{"compound": "Mg3Rh3Sb", "space_group": "R-3m", "method": "r²SCAN", "E_hull [meV per atom]": 41, "E_coh [eV/atom]": 4.00, "electronic DOS g(EF) [per eV per atom]": 0.46, "unenhanced Sommerfeld coefficient γ [mJ/(mol K²)]": 7.63, "crystallographic density Dx [g cm⁻³]": 7.01, "formation energy per atom including spin-orbit coupling [eV/atom]": -0.567}
{"compound": "SrCuAgAs2", "space_group": "P4/nmm", "method": "r²SCAN", "E_hull [meV per atom]": 78, "E_coh [eV/atom]": 3.37, "electronic DOS g(EF) [per eV per atom]": 0.27, "unenhanced Sommerfeld coefficient γ [mJ/(mol K²)]": 3.15, "crystallographic density Dx [g cm⁻³]": 6.62}
{"compound": "BaAu3P", "space_group": "Cmcm", "method": "r²SCAN", "E_hull [meV per atom]": 85, "E_coh [eV/atom]": 3.69, "electronic DOS g(EF) [per eV per atom]": 0.41, "unenhanced Sommerfeld coefficient γ [mJ/(mol K²)]": 4.85, "crystallographic density Dx [g cm⁻³]": 11.19, "formation energy per atom including spin-orbit coupling [eV/atom]": -0.554}
{"compound": "SrCaAgTe3", "space_group": "Cmcm", "method": "r2SCAN+rVV10", "E_hull [meV per atom]": 106, "E_coh [eV/atom]": 3.71, "electronic DOS g(EF) [per eV per atom]": 0.53, "unenhanced Sommerfeld coefficient γ [mJ/(mol K²)]": 7.56, "crystallographic density Dx [g cm⁻³]": 5.53, "formation energy per atom including spin-orbit coupling [eV/atom]": -1.240}
{"compound": "Sc6RhIn2", "space_group": "P-62m", "method": "r²SCAN", "E_hull [meV per atom]": 26, "E_coh [eV/atom]": 4.37, "electronic DOS g(EF) [per eV per atom]": 0.64, "unenhanced Sommerfeld coefficient γ [mJ/(mol K²)]": 13.68, "crystallographic density Dx [g cm⁻³]": 4.91}
{"compound": "ScZr2TaC4", "space_group": "P2/m", "method": "r²SCAN", "E_hull [meV per atom]": 29, "E_coh [eV/atom]": 7.62, "electronic DOS g(EF) [per eV per atom]": 0.14, "unenhanced Sommerfeld coefficient γ [mJ/(mol K²)]": 2.56, "crystallographic density Dx [g cm⁻³]": 7.68, "formation energy per atom including spin-orbit coupling [eV/atom]": -0.886}
{"compound": "NaTl4Np3S8", "space_group": "R-3m", "method": "r2SCAN+rVV10", "E_hull [meV per atom]": 38, "E_coh [eV/atom]": 4.46, "electronic DOS g(EF) [per eV per atom]": 0.34, "unenhanced Sommerfeld coefficient γ [mJ/(mol K²)]": 12.8, "crystallographic density Dx [g cm⁻³]": 7.15, "formation energy per atom including spin-orbit coupling [eV/atom]": -1.291}
{"compound": "Mg4Ag3Ga4", "space_group": "C2/m", "method": "r²SCAN", "E_hull [meV per atom]": 36, "E_coh [eV/atom]": 2.57, "electronic DOS g(EF) [per eV per atom]": 0.29, "unenhanced Sommerfeld coefficient γ [mJ/(mol K²)]": 7.6, "crystallographic density Dx [g cm⁻³]": 5.83}
{"compound": "Y8GeAs4S3", "space_group": "R-3m", "method": "r²SCAN", "E_hull [meV per atom]": 9, "E_coh [eV/atom]": 5.51, "electronic DOS g(EF) [per eV per atom]": 0.21, "unenhanced Sommerfeld coefficient γ [mJ/(mol K²)]": 8.0, "crystallographic density Dx [g cm⁻³]": 5.20}
{"compound": "AgCu2Se2", "space_group": "P-3m1", "method": "r2SCAN+rVV10", "E_hull [meV per atom]": 102, "E_coh [eV/atom]": 3.43, "electronic DOS g(EF) [per eV per atom]": 0.49, "unenhanced Sommerfeld coefficient γ [mJ/(mol K²)]": 5.80, "crystallographic density Dx [g cm⁻³]": 6.68}
{"compound": "K3Tl3RuO8", "space_group": "C2/m", "method": "r²SCAN", "E_hull [meV per atom]": 30, "E_coh [eV/atom]": 3.71, "electronic DOS g(EF) [per eV per atom]": 0.11, "unenhanced Sommerfeld coefficient γ [mJ/(mol K²)]": 3.8, "crystallographic density Dx [g cm⁻³]": 6.53, "formation energy per atom including spin-orbit coupling [eV/atom]": -1.168}
{"compound": "CrRhPt2", "space_group": "P4/mmm", "method": "r²SCAN", "E_hull [meV per atom]": 22, "E_coh [eV/atom]": 5.36, "electronic DOS g(EF) [per eV per atom]": 1.14, "unenhanced Sommerfeld coefficient γ [mJ/(mol K²)]": 10.72, "crystallographic density Dx [g cm⁻³]": 15.79, "formation energy per atom including spin-orbit coupling [eV/atom]": -0.286}